When AgBi₂Cl₈ (P-1) is calculated with r²SCAN+rVV10, the C45 is 2.0 GPa, the C46 is -0.5 GPa and the C56 is -0.5 GPa.
When Al₂OTi₆ (Fm-3m) is calculated with r2SCAN meta-GGA, the C11 is 179 GPa, the C12 is 124 GPa and the C44 is 110 GPa.
When CaCoSr (C2/m) is calculated with r²SCAN+rVV10, the C46 is -3.5 GPa.
We ran r²SCAN+rVV10 on ClLaSe (Pnma) and found that its C11 is 111 GPa, its C12 is 53.3 GPa, its C13 is 44.1 GPa, its C22 is 110 GPa, its C23 is 52.6 GPa and its C33 is 118 GPa.
When Au₂BaP₄ (Fddd) is calculated with r2SCAN meta-GGA, the C11 is 105 GPa, the C12 is 67.3 GPa, the C13 is 32.2 GPa, the C22 is 74.5 GPa, the C23 is 22.3 GPa and the C33 is 48.3 GPa.
When Ag₂Au₂La (I4/mmm) is calculated with r2SCAN meta-GGA, the C11 is 102 GPa, the C12 is 88.1 GPa, the C13 is 76.5 GPa, the C33 is 133 GPa, the C44 is 28.4 GPa and the C66 is 38.4 GPa.
When Fe₂Mg₃O₇ (Cmc2₁) is calculated with r²SCAN+U, the C11 is 286 GPa, the C12 is 93.8 GPa, the C13 is 116 GPa, the C22 is 280 GPa, the C23 is 88.2 GPa and the C33 is 277 GPa.
We ran r²SCAN+U on ScCrV2O6 (P1) and found that its C45 is -3.8 GPa, its C46 is 2.5 GPa and its C56 is 2.4 GPa.
When C10H5BrO3 (P-1) is calculated with r²SCAN+rVV10, the C11 is 32.0 GPa, the C12 is 8.8 GPa, the C13 is 11.1 GPa, the C22 is 19.1 GPa, the C23 is 8.4 GPa and the C33 is 40.9 GPa.
We ran r²SCAN+rVV10 on BrCl₇Nb₃ (Cm) and found that its C44 is 5.4 GPa, its C55 is 7.3 GPa, its C66 is 40.2 GPa, its C15 is -2.3 GPa, its C25 is 2.2 GPa and its C35 is -1.2 GPa.
We ran r2SCAN meta-GGA on F₅NSr₄ (Immm) and found that its C11 is 124 GPa, its C12 is 35.1 GPa, its C13 is 38.1 GPa, its C22 is 102 GPa, its C23 is 35.3 GPa and its C33 is 108 GPa.
We ran r²SCAN+rVV10 on C₃H₁₀ClN₃S (P-1) and found that its C45 is -1.0 GPa, its C46 is -0.5 GPa and its C56 is 0.7 GPa.
We ran r²SCAN+rVV10 on RbC₆HO₄Cl₂·2H₂O (P2₁/c) and found that its C11 is 56.1 GPa, its C12 is 11.7 GPa, its C13 is 25.7 GPa, its C22 is 24.9 GPa, its C23 is 8.5 GPa and its C33 is 55.0 GPa.
We ran r2SCAN meta-GGA on CaO₃Te (P2₁) and found that its C11 is 29.6 GPa, its C12 is 15.5 GPa, its C13 is 15.6 GPa, its C22 is 97.7 GPa, its C23 is 17.5 GPa and its C33 is 81.2 GPa.
When Y2SiO4(CO3) (P-1) is calculated with r2SCAN meta-GGA, the C45 is 12.4 GPa, the C46 is 5.8 GPa and the C56 is 1.8 GPa.
When Fe₇Pt (Im-3m) is calculated with r2SCAN meta-GGA, the C11 is 271 GPa, the C12 is 158 GPa and the C44 is 107 GPa.
We ran r2SCAN meta-GGA on P₂Pt₅ (C2/c) and found that its C44 is 54.8 GPa, its C55 is 73.0 GPa, its C66 is 61.2 GPa, its C15 is 21.0 GPa, its C25 is -6.7 GPa and its C35 is 2.1 GPa.
We ran r2SCAN meta-GGA on BaGaMg₂ (Cmcm) and found that its C11 is 65.8 GPa, its C12 is 20.0 GPa, its C13 is 20.8 GPa, its C22 is 48.1 GPa, its C23 is 9.6 GPa and its C33 is 56.1 GPa.
We ran r²SCAN+rVV10 on AsInTe₃ (P2₁/m) and found that its C46 is -0.8 GPa.
We ran r²SCAN+rVV10 and r²SCAN on HgTe₂Zn (Cm) and found that its C44 is 22.9 GPa, its C55 is 19.1 GPa, its C66 is 13.6 GPa, its C15 is 2.2 GPa, its C25 is 5.4 GPa and its C35 is -8.0 GPa.
When O₉Sr₃V₂Zr (C2) is calculated with r²SCAN+U, the C11 is 297 GPa, the C12 is 94.5 GPa, the C13 is 100 GPa, the C22 is 296 GPa, the C23 is 102 GPa and the C33 is 290 GPa.
When Au₂BaMgZn₂ (P-3m1) is calculated with r2SCAN meta-GGA, the C11 is 115 GPa, the C12 is 56.4 GPa, the C13 is 34.7 GPa, the C33 is 85.9 GPa, the C44 is 15.2 GPa and the C14 is 0.9 GPa.
When CGd₂N₆Si₄ (P2₁/c) is calculated with r2SCAN meta-GGA, the C46 is -0.2 GPa.
We ran r2SCAN meta-GGA on LaPt₂Sr (Amm2) and found that its C44 is 21.8 GPa, its C55 is 34.8 GPa and its C66 is 32.8 GPa.